DFT results

| Compound | Symmetry | Functional | Result |
|---|---|---|---|
| MnAg2Au9 | P4/mmm | r²SCAN | average QTAIM charge of Mn 1.10 e; average QTAIM charge of Ag 0.29 e; average QTAIM charge of Au -0.19 e |
| LaMn3Cr4O12 | Im-3 | r²SCAN+U | average QTAIM charge of La 2.14 e; average QTAIM charge of Mn 1.81 e; average QTAIM charge of Cr 1.88 e; average QTAIM charge of O -1.26 e |
| InU3O10 | P-1 | r²SCAN+U | average QTAIM charge of In 2.07 e; average QTAIM charge of U 3.02 e; average QTAIM charge of O -1.11 e |
| (SBr3)(AsF6) | P21/c | r²SCAN+rVV10 | average QTAIM charge of As 3.26 e; average QTAIM charge of S 0.50 e; average QTAIM charge of Br 0.15 e; average QTAIM charge of F -0.70 e |
| RbEr2Cu3S5 | Cmcm | r²SCAN | average QTAIM charge of Rb 0.82 e; average QTAIM charge of Er 1.92 e; average QTAIM charge of Cu 0.46 e; average QTAIM charge of S -1.21 e |
| Ca2Ag5Zn2Al | P4/mbm | r²SCAN | average QTAIM charge of Ca 1.39 e; average QTAIM charge of Ag -0.70 e; average QTAIM charge of Zn -0.07 e; average QTAIM charge of Al 0.88 e |
| C38H32As2 | C2 | r²SCAN+rVV10 | average QTAIM charge of C -0.09 e; average QTAIM charge of H 0.04 e; average QTAIM charge of As 0.93 e |
| PdSb4 | P2_1/c | r²SCAN+rVV10 | average QTAIM charge of Pd -0.45 e; average QTAIM charge of Sb 0.11 e |
| Sr6(Te2O6)(TeO3)2Br4 | C2/m | r²SCAN | average QTAIM charge of Sr 1.65 e; average QTAIM charge of Te 2.26 e; average QTAIM charge of Br -0.80 e; average QTAIM charge of O -1.31 e |
| Mn6Ni16P7 | Fm-3m | r²SCAN | average QTAIM charge of Mn 0.81 e; average QTAIM charge of Ni -0.08 e; average QTAIM charge of P -0.52 e |
| La5NbN6 | C2/m | r²SCAN | average QTAIM charge of La 1.65 e; average QTAIM charge of Nb 2.26 e; average QTAIM charge of N -1.75 e |
| AgCdO2 | C2/m | r²SCAN | average QTAIM charge of Ag 0.89 e; average QTAIM charge of Cd 1.28 e; average QTAIM charge of O -1.08 e |
| Mg30CrTiO32 | P4/mmm | r²SCAN+U | average QTAIM charge of Mg 1.74 e; average QTAIM charge of Cr 1.41 e; average QTAIM charge of Ti 1.51 e; average QTAIM charge of O -1.73 e |
| LaZn2PN4 | I-42m | r²SCAN | average QTAIM charge of La 1.96 e; average QTAIM charge of Zn 1.07 e; average QTAIM charge of P 3.52 e; average QTAIM charge of N -1.90 e |
| Nb3V3Rh2 | R32 | r²SCAN | average QTAIM charge of Nb 0.57 e; average QTAIM charge of V 0.70 e; average QTAIM charge of Rh -1.90 e |
| C7H3BrFNO3 | P2_1 | r²SCAN+rVV10 | average QTAIM charge of C 0.28 e; average QTAIM charge of H 0.15 e; average QTAIM charge of O -0.71 e; average QTAIM charge of N 0.39 e; average QTAIM charge of Br 0.01 e; average QTAIM charge of F -0.69 e |
| CsNaZrCl6 | P-31c | r²SCAN+rVV10 | average QTAIM charge of Cs 0.90 e; average QTAIM charge of Na 0.88 e; average QTAIM charge of Zr 2.47 e; average QTAIM charge of Cl -0.71 e |
| HfNi5B2 | Immm | r²SCAN | average QTAIM charge of Hf 1.87 e; average QTAIM charge of Ni -0.19 e; average QTAIM charge of B -0.46 e |
| Rh4PdPt4 | I4/mmm | r²SCAN | average QTAIM charge of Rh 0.19 e; average QTAIM charge of Pd 0.03 e; average QTAIM charge of Pt -0.20 e |
| La3Ni2Pd2Si4 | Immm | r²SCAN | average QTAIM charge of La 1.53 e; average QTAIM charge of Ni -0.75 e; average QTAIM charge of Pd -0.76 e; average QTAIM charge of Si -0.39 e |
| La4GeSb2Te | P2/m | r²SCAN+rVV10 | average QTAIM charge of La 1.57 e; average QTAIM charge of Ge -1.79 e; average QTAIM charge of Sb -1.59 e; average QTAIM charge of Te -1.32 e |
| La2NiIr4Si3 | P-4m2 | r²SCAN | average QTAIM charge of La 1.62 e; average QTAIM charge of Ni 0.08 e; average QTAIM charge of Ir -1.47 e; average QTAIM charge of Si 0.86 e |
| Ti2RhGa2 | P4/mbm | r²SCAN | average QTAIM charge of Ti 1.35 e; average QTAIM charge of Rh -1.16 e; average QTAIM charge of Ga -0.77 e |
| MgIr3In2 | P4/mmm | r²SCAN | average QTAIM charge of Mg 1.63 e; average QTAIM charge of Ir -1.14 e; average QTAIM charge of In 0.89 e |